Calculated properties

PBE+D4 gives As2 Ga1 In1 (P3m1, trigonal) a unit cell volume (4 atoms) of 103.6 Å³.
PET-OMat-S (machine-learned potential) gives Al10 Co1 Mo1 (R3̄, rhombohedral) a unit cell volume (hexagonal axes) of 544.3 Å³, a number of formula units Z of 3 and a volume per atom of 15.12 Å³.
GFN1-xTB (tight binding) predicts that Hg1 Pd7 (Fm3̄m, cubic) has a unit cell volume of 503.9 Å³ and a number of formula units Z of 4.
PBEsol gives CdZnTe2 (I-42d) a unit cell volume of 490.3 Å³ and a number of atoms in the cell of 16.
r2SCAN+U gives Ni13 O16 Zn3 (Pm3̄n, cubic) a unit cell volume of 592.0 Å³ and a number of formula units Z of 2.
Stillinger-Weber (force field) predicts that Cd1 Hg3 S2 Te2 (R3m, rhombohedral) has a unit cell volume (hexagonal axes) of 698.5 Å³ and a number of atoms in the cell of 24.
r2SCAN predicts that Zr5Rh2In4 (Pbam) has a unit cell volume of 452.3 Å³, a number of atoms in the cell of 22 and a volume per atom of 20.56 Å³.
PBEsol predicts that GaAlP2 (P3m1) has a unit cell volume of 81.15 Å³, a number of formula units Z of 1 and a volume per atom of 20.29 Å³.